Computed values

With r2SCAN, we obtain for scheelite-type SmVO$_4$ an isochoric specific heat at 298 K of 0.419 J/(g K). With r2SCAN+U, we obtain for CaZnCo$_2$F$_8$ (space group Cmmm, no. 65) an isochoric specific heat at 298 K of 0.689 J/(g K). With r2SCAN, we obtain for SrZrSi$_2$O$_7$ (space group P2$_1$/c, no. 14) an isochoric specific heat at 298 K of 0.540 J/(g K). With r2SCAN+rVV10, we obtain for Sr2Bi2Se5 (space group P-3m1) an isochoric specific heat at 298 K of 0.221 J/(g K). Calculations on MgGeF$_4$ (space group C2, no. 5) with r2SCAN+rVV10 yield an isochoric specific heat at 298 K of 0.724 J/(g K). Calculations on La$_3$ONSe$_2$ (space group C2/m, no. 12) with r2SCAN yield an isochoric specific heat at 298 K of 0.262 J/(g K). Calculations on Mg$_2$NF (space group I4$_1$/amd, no. 141) with r2SCAN yield an isochoric specific heat at 298 K of 0.948 J/(g K). With r2SCAN+rVV10, we obtain for Ag$_2$GeTe$_3$ (space group Cmc2$_1$, no. 36) an isochoric specific heat at 298 K of 0.216 J/(g K). Calculations on FeCrF$_6$ (space group R$\bar{3}$, no. 148) with r2SCAN+U yield an isochoric specific heat at 298 K of 0.727 J/(g K). With r2SCAN, we obtain for Zr(C$_2$O$_4$)(OH)$_2$ (space group C2/c, no. 15) an isochoric specific heat at 298 K of 0.714 J/(g K). With r2SCAN+rVV10, we obtain for chalcopyrite In$_{0.5}$Ga$_{0.5}$As an isochoric specific heat at 298 K of 0.280 J/(g K). Calculations on Li$_3$MnO$_4$ (space group Pmn2$_1$, no. 31) with r2SCAN+U yield an isochoric specific heat at 298 K of 1.02 J/(g K). With r2SCAN+rVV10, we obtain for Li$_2$B$_2$O$_4$(OH)$_4$ (space group P2$_1$/c, no. 14) an isochoric specific heat at 298 K of 1.21 J/(g K). With r2SCAN, we obtain for K$_2$Cr$_2$O$_7$ (space group C2/c, no. 15) an isochoric specific heat at 298 K of 0.697 J/(g K). Calculations on Ba3V2O8 (space group R-3m) with r2SCAN yield an isochoric specific heat at 298 K of 0.395 J/(g K).